DFT results

Ga3Zn3Cd2 in R32; PBEsol; unit cell volume (hexagonal axes): 422.8 Å³; number of atoms in the cell: 24
NOF in P2_12_12_1; rev-vdW-DF2; unit cell volume: 178.7 Å³; number of atoms in the cell: 12
Na2AlBSe4 in I-4; SevenNet-l3i5 (machine-learned potential); volume of the unit cell: 384.6 Å³; number of atoms in the cell: 16; volume per atom: 24.04 Å³
GaAg3Sr in I4mm; PBEsol; conventional cell volume: 219.9 Å³; number of atoms in the cell: 10; volume per atom: 21.99 Å³
Sn2SiGeO8 in Pmmm; rigid-ion Morse (force field); volume of the unit cell: 125.0 Å³; number of formula units Z: 1; volume per atom: 10.42 Å³
MnScN2 in P21/c; r2SCAN; conventional cell volume (16 atoms): 166.7 Å³; volume per atom: 10.42 Å³
InAuZn2O4 in P-6m2; r2SCAN; unit cell volume (16 atoms): 211.7 Å³
Sn2MnKCl8 in P-1; r2SCAN+U+rVV10; conventional cell volume (12 atoms): 320.2 Å³
InAu2Lu in Fm-3m; PBE; volume of the unit cell: 333.3 Å³; number of atoms in the cell: 16
TiRuPtAl in I-4m2; HSE06; unit cell volume: 113.7 Å³; number of formula units Z: 2; volume per atom: 14.21 Å³
Cd4HgSe5 in I-4; r2SCAN; unit-cell volume: 579.7 Å³; number of atoms in the cell: 20
Ti8Mn2NiCu in P4/mmm; PBE; volume of the unit cell (Z = 1): 177.1 Å³
AgCe2BaS5 in I4/mcm; r2SCAN; unit cell volume: 860.8 Å³; number of atoms in the cell: 36; volume per atom: 23.91 Å³
B3P2Sb in Imm2; PET-OMat-S (machine-learned potential); cell volume (12 atoms): 163.7 Å³
AlGaNSb in Pmm2; PBEsol; unit cell volume: 73.62 Å³; number of atoms in the cell: 4; volume per atom: 18.41 Å³
KHBr2 in I4/mcm; HSE06; cell volume V: 462.1 Å³; number of atoms in the cell: 16
Cu3LaB in Pm-3m; BLYP; unit cell volume (5 atoms): 82.09 Å³
TaCuO3 in R-3c; r2SCANh; volume of the conventional unit cell (hexagonal axes, 30 atoms): 328.5 Å³
antiperovskite AlTi3N; PBE; unit cell volume: 70.33 Å³; number of formula units Z: 1
Zn3HgPb2Te6 in P3m1; HSE06; unit cell volume: 422.4 Å³; number of formula units Z: 1
InAlTeSe2 in Cm; rVV10; unit cell volume (Z = 4): 578.0 Å³; volume per atom: 28.90 Å³
As2Se3 in P-3m1; SevenNet-l3i5+D3(BJ) (machine-learned potential); cell volume (5 atoms): 115.7 Å³
AuO2F in C222_1; rev-vdW-DF2; unit cell volume: 226.2 Å³; number of formula units Z: 4; volume per atom: 14.14 Å³
CaRhFeP2 in F222; PBEsol; unit-cell volume (20 atoms): 294.4 Å³